DFT results

Crystal & Symmetry & Method & Result \\
\hline
Al1 Si2 Th2 & P4/mbm, tetragonal & r2SCAN & volume of the conventional unit cell (10 atoms) 223.3 Å³ \\
C2 La1 Ni1 & Amm2, orthorhombic & vdW-DF-cx & cell volume V 108.8 Å³; number of atoms in the cell 8 \\
CrB-type CaSi & - & PBEsol & unit cell volume (Z = 4) 184.1 Å³ \\
Ni1 P2 Ru1 Sr1 & I$\bar{4}$m2, tetragonal & r2SCAN & unit cell volume (Z = 2) 177.0 Å³; volume per atom 17.70 Å³ \\
ScInN2 & P4mm & PBEsol & cell volume V 142.6 Å³; number of atoms in the cell 12 \\
CdZn2STe2 & Cm & r2SCAN & unit cell volume (Z = 2) 329.5 Å³ \\
LiPdRhF6 & P-31c & PBE & unit cell volume (Z = 2) 223.2 Å³ \\
SrZnF5 & C2/c & r2SCAN & unit cell volume (28 atoms) 443.2 Å³; volume per atom 15.83 Å³ \\
CdZnO2 & I41/amd & MACE-MPA-0 (machine-learned potential) & cell volume V 191.3 Å³; number of atoms in the cell 16 \\
Al6 Cu1 Ti1 & P4/mmm, tetragonal & HSE06 & unit cell volume 122.9 Å³; number of atoms in the cell 8; volume per atom 15.36 Å³ \\
chalcopyrite CuGaS$_2$ & - & PBE & unit-cell volume (Z = 4) 307.0 Å³ \\
HoAlO3 & Pnma & r2SCAN & unit-cell volume 201.2 Å³; number of formula units Z 4 \\
Al1 C1 Lu1 O1 & P6$_3$mc, hexagonal & r2SCAN & volume of the unit cell (Z = 2) 101.6 Å³ \\
I6 O18 Pa1 Rb2 & R$\bar{3}$, rhombohedral & r2SCAN & cell volume V (hexagonal axes, 81 atoms) 1430 Å³ \\
Ag1 Cd1 Cu1 Se4 Si1 & I$\bar{4}$, tetragonal & WC & cell volume (Z = 2) 375.2 Å³ \\
CrOCl & Pmmn & HSE06 & volume of the unit cell (Z = 2) 107.7 Å³ \\
ordered Si$_{0.5}$Ge$_{0.25}$Sn$_{0.25}$ & P3m1, trigonal & PBE & unit cell volume (4 atoms) 99.42 Å³ \\
As1 Pt1 Si2 Sr1 & I4mm, tetragonal & r2SCAN & cell volume V 195.1 Å³; number of atoms in the cell 10 \\
Ba2 Ga1 O6 V1 & Fm$\bar{3}$m, cubic & PET-MAD-S 1.6 (machine-learned potential) & conventional cell volume (40 atoms) 491.8 Å³; volume per atom 12.29 Å³ \\
HfZrOs2 & Fm-3m & r2SCAN & cell volume 276.3 Å³; number of formula units Z 4 \\
F18 Os1 Ru2 Zn3 & P3, trigonal & SevenNet-0 (machine-learned potential) & unit cell volume 332.7 Å³; number of formula units Z 1 \\
Fr2HgCl4 & I4/mmm & r²SCAN+rVV10 & unit-cell volume 490.0 Å³; number of atoms in the cell 14; volume per atom 35.00 Å³ \\
Ga3 Se2 & R$\bar{3}$m, rhombohedral & LDA & cell volume V (hexagonal axes, 15 atoms) 297.6 Å³; volume per atom 19.84 Å³ \\
Ni2 O5 Rh2 & P$\bar{3}$, trigonal & r²SCAN+U & volume of the conventional unit cell (27 atoms) 273.2 Å³ \\